DFT results

1. orthorhombic Y$_{3}$C (Immm): rev-vdW-DF2 mean atomic volume 25.0 Å^3/atom
2. tetragonal ZrAsSe (P4/nmm): DFT-r2SCAN mean atomic volume 19.9 Å^3/atom
3. Mo3Ag2Si5 (P4mm): DFT-r2SCAN mean atomic volume 14.3 Å^3/atom
4. ScZr4NbSi4 (P4/m): MS1 mean atomic volume 18.3 Å^3/atom
5. hexagonal Ti$_{6}$RuTeSe (P-62m): r²SCAN+SOC mean atomic volume 16.9 Å^3/atom
6. Hf4CoGa (P4/mcc): DFT-PBEsol mean atomic volume 18.3 Å^3/atom
7. monoclinic Sr$_{2}$EuMoO$_{6}$ (C2/m): DFT-r2SCAN mean atomic volume 14.4 Å^3/atom
8. monoclinic MgSc$_{3}$Zr$_{2}$N$_{6}$ (C2/m): DFT-r2SCAN mean atomic volume 11.5 Å^3/atom